Task: estimate the PBE+D3(BJ) result for GaAlTe<sub>2</sub> in P3m1.
Answer: unit cell volume 480.7 Å³ and number of formula units Z 4

Q: What does PBEsol give for RbTlGa<sub>2</sub>Se<sub>2</sub>Te<sub>2</sub> in F222?
A: The unit cell volume is 920.9 Å³ and the number of formula units Z is 4.

Task: estimate the PBEsol result for TaPtAl2 in Cmmm.
Answer: unit cell volume 122.5 Å³, number of atoms in the cell 8 and volume per atom 15.31 Å³

Q: What does optPBE-vdW give for ZrVW2 in P4/mmm?
A: The unit cell volume (Z = 1) is 67.48 Å³.